We ran r2SCAN on ScY2 in R3m and found that its Y 4d PDOS at EF (states/eV/Y atom) is 0.71 and its Sc 3d PDOS at EF (states/eV/Sc atom) is 0.74.

When MgRhIn3 in Cmcm is calculated with r2SCAN, the Rh 4d PDOS at EF (states/eV/Rh atom) is 0.38, the In 5s PDOS at EF (states/eV/In atom) is 0.11 and the In 5p PDOS at EF (states/eV/In atom) is 0.31.

We ran r2SCAN on GaNi4Ta in C2/m and found that its Ta 5d PDOS at EF (states/eV/Ta atom) is 0.58, its Ni 3d PDOS at EF (states/eV/Ni atom) is 0.37, its Ga 4s PDOS at EF (states/eV/Ga atom) is 0.024 and its Ga 4p PDOS at EF (states/eV/Ga atom) is 0.17.

When SnGa5In8 in I-4 is calculated with r2SCAN, the In 5s PDOS at EF (states/eV/In atom) is 0.12, the In 5p PDOS at EF (states/eV/In atom) is 0.25, the Ga 4s PDOS at EF (states/eV/Ga atom) is 0.076, the Ga 4p PDOS at EF (states/eV/Ga atom) is 0.37, the Sn 5s PDOS at EF (states/eV/Sn atom) is 0.064 and the Sn 5p PDOS at EF (states/eV/Sn atom) is 0.48.

We ran r2SCAN on La2MgNi2Al3 in Cm and found that its La 5d PDOS at EF (states/eV/La atom) is 1.25, its La 4f PDOS at EF (states/eV/La atom) is 0.088, its Ni 3d PDOS at EF (states/eV/Ni atom) is 0.41 and its Al 3p PDOS at EF (states/eV/Al atom) is 0.56.

We ran r2SCAN on Ni12Mn3Zr in P4/mmm and found that its Zr 4d PDOS at EF (states/eV/Zr atom) is 0.25, its Mn 3d PDOS at EF (states/eV/Mn atom) is 0.18 and its Ni 3d PDOS at EF (states/eV/Ni atom) is 0.41.

When Ir2CuO6 in P321 is calculated with r2SCAN+U, the Cu 3d PDOS at EF (states/eV/Cu atom) is 0.22, the Ir 5d PDOS at EF (states/eV/Ir atom) is 1.20 and the O 2p PDOS at EF (states/eV/O atom) is 0.41.

We ran r2SCAN on ScAsTe in P4/nmm and found that its Sc 3d PDOS at EF (states/eV/Sc atom) is 0.19, its As 4s PDOS at EF (states/eV/As atom) is 0.035, its As 4p PDOS at EF (states/eV/As atom) is 0.26, its Te 5s PDOS at EF (states/eV/Te atom) is 0.018 and its Te 5p PDOS at EF (states/eV/Te atom) is 0.40.

When La4SiBiN in Cmcm is calculated with r2SCAN+rVV10, the La 5d PDOS at EF (states/eV/La atom) is 0.71, the La 4f PDOS at EF (states/eV/La atom) is 0.075, the Si 3p PDOS at EF (states/eV/Si atom) is 0.19, the Bi 6s PDOS at EF (states/eV/Bi atom) is 0.004, the Bi 6p PDOS at EF (states/eV/Bi atom) is 0.062 and the N 2p PDOS at EF (states/eV/N atom) is 0.081.

We ran r2SCAN on AlNi4Sc5 in P4/mmm and found that its Sc 3d PDOS at EF (states/eV/Sc atom) is 0.55, its Ni 3d PDOS at EF (states/eV/Ni atom) is 0.48 and its Al 3p PDOS at EF (states/eV/Al atom) is 0.27.

When ReTi2B2 in P4/mbm is calculated with r2SCAN, the Ti 3d PDOS at EF (states/eV/Ti atom) is 0.28, the Re 5d PDOS at EF (states/eV/Re atom) is 0.25 and the B 2p PDOS at EF (states/eV/B atom) is 0.083.

When SnIrRhZr in I-4m2 is calculated with r2SCAN, the Zr 4d PDOS at EF (states/eV/Zr atom) is 0.18, the Rh 4d PDOS at EF (states/eV/Rh atom) is 0.23, the Ir 5d PDOS at EF (states/eV/Ir atom) is 0.19, the Sn 5s PDOS at EF (states/eV/Sn atom) is 0.004 and the Sn 5p PDOS at EF (states/eV/Sn atom) is 0.10.